Simulation summary

In4O9Sc2 [P-3c1], T = 300 K / r²SCAN / cubic force at classical thermal amplitudes (% of harmonic) 16 / four-phonon percentage of the total scattering rate of heat-carrying phonons 4 / percentage of lattice thermal conductivity from wave-like tunnelling 5
Ca5Sb2Te2 [Cmce], at 600 K / r2SCAN+rVV10 / cubic force at classical thermal amplitudes (% of harmonic) 26 / four-phonon percentage of the total scattering rate of heat-carrying phonons 17 / percentage of lattice thermal conductivity from wave-like tunnelling 35
ZnPdTeO6 [P-31c], at 300 K / r²SCAN / cubic force at classical thermal amplitudes (% of harmonic) 13 / four-phonon percentage of the total scattering rate of heat-carrying phonons 10 / percentage of lattice thermal conductivity from wave-like tunnelling 3
lanthanum aluminium oxide [Cmcm], T = 600 K / r²SCAN / cubic force at classical thermal amplitudes (% of harmonic) 20 / four-phonon percentage of the total scattering rate of heat-carrying phonons 10 / percentage of lattice thermal conductivity from wave-like tunnelling 26
Ba4O8RhSb [Cmmm], T = 300 K / r²SCAN / cubic force at classical thermal amplitudes (% of harmonic) 17 / four-phonon percentage of the total scattering rate of heat-carrying phonons 8 / percentage of lattice thermal conductivity from wave-like tunnelling 8
BeLi2S4Si [I-4], T = 600 K / r²SCAN / cubic force at classical thermal amplitudes (% of harmonic) 25 / four-phonon percentage of the total scattering rate of heat-carrying phonons 15 / percentage of lattice thermal conductivity from wave-like tunnelling 4
CuO24P6Sb3 [R3], T = 300 K / r²SCAN / cubic force at classical thermal amplitudes (% of harmonic) 13 / four-phonon percentage of the total scattering rate of heat-carrying phonons 31 / percentage of lattice thermal conductivity from wave-like tunnelling 28
AgO6V2 [P-1], T = 300 K / r²SCAN / cubic force at classical thermal amplitudes (% of harmonic) 16 / four-phonon percentage of the total scattering rate of heat-carrying phonons 7 / percentage of lattice thermal conductivity from wave-like tunnelling 6
KS2Y [R-3m], T = 600 K / r2SCAN+rVV10 / cubic force at classical thermal amplitudes (% of harmonic) 27 / four-phonon percentage of the total scattering rate of heat-carrying phonons 14 / percentage of lattice thermal conductivity from wave-like tunnelling 5
MnGaNbO6 [P42nm], at 300 K / r2SCAN+U / cubic force at classical thermal amplitudes (% of harmonic) 14 / four-phonon percentage of the total scattering rate of heat-carrying phonons 6 / percentage of lattice thermal conductivity from wave-like tunnelling 8
delafossite AgO2Rh [R-3m], T = 300 K / r²SCAN / cubic force at classical thermal amplitudes (% of harmonic) 15 / four-phonon percentage of the total scattering rate of heat-carrying phonons 17 / percentage of lattice thermal conductivity from wave-like tunnelling 0.00
Ag2BeSnS4 [I-4], at 300 K / r²SCAN / cubic force at classical thermal amplitudes (% of harmonic) 21 / four-phonon percentage of the total scattering rate of heat-carrying phonons 30 / percentage of lattice thermal conductivity from wave-like tunnelling 11
P-aurous bromide, T = 300 K / r2SCAN+rVV10 / cubic force at classical thermal amplitudes (% of harmonic) 27 / four-phonon percentage of the total scattering rate of heat-carrying phonons 27 / percentage of lattice thermal conductivity from wave-like tunnelling 11
palladium(II) selenate [C2/c], T = 300 K / r²SCAN / cubic force at classical thermal amplitudes (% of harmonic) 17 / four-phonon percentage of the total scattering rate of heat-carrying phonons 32 / percentage of lattice thermal conductivity from wave-like tunnelling 6
PdVF6 [P-1], at 600 K / r2SCAN+U / cubic force at classical thermal amplitudes (% of harmonic) 30 / four-phonon percentage of the total scattering rate of heat-carrying phonons 22 / percentage of lattice thermal conductivity from wave-like tunnelling 18
CuO12Ru2Sr6 [C2/m], T = 300 K / r²SCAN / cubic force at classical thermal amplitudes (% of harmonic) 16 / four-phonon percentage of the total scattering rate of heat-carrying phonons 19